First-principles data

NaClO4·2H2O [P-1]; HSE; electronic dielectric constant: 2.05; real part of the refractive index: 1.43; refractive index anisotropy (Δn): 0.033; reflectivity below the band gap: 0.032; electronic polarizability volume: 7.93 Å³ per formula unit
BrCa2H3 [P-3m1]; HSE; electronic dielectric constant: 4.24; real part of the refractive index: 2.06; refractive index anisotropy (Δn): 0.094; reflectivity below the band gap: 0.120; electronic polarizability volume: 11.2 Å³ per formula unit